First-principles data

According to r2SCAN+rVV10, Lu₂O₂ICl (C2/m) has a cell volume of 534.0 Å³ and a number of formula units Z of 4.